DFT results

formula	space group	case	functional	calculated band gap [eV]
InGaAlAs3	P3m1	-1.5% uniaxial strain along [0001]	SCAN0	1.9
Sr2PbSnSe4	P2/m	-	HSE	1.8
UPd2Ge2	I4/mmm	-	r²SCAN	0.0
BiTa3O9	P2_1/m	-	GW (G0W0@r²SCAN)	4.6